DFT results

formula & symmetry & system & theory & result \\
\hline
Si2BP & I-42d & (102) surface & the study of adsorption in HSE06 (starting from r2SCAN's structures) & Ead of O using HSE06 -1.11 eV \\
ZnMgSi2As4(100) slab & I-4 & - & the study of adsorption in HSE06 (starting from r2SCAN's structures) & Ead of O using HSE06 -1.96 eV; Ead of S using HSE06 -1.96 eV; ΔΔE_ads(O − S) from HSE06 hybrid DFT 0.00 eV \\